First-principles data

Task: estimate the Stillinger-Weber (force field) result for CdHgZnTe3 (P1).
Answer: volume of the unit cell (Z = 2) 383.0 Å³ and volume per atom 31.92 Å³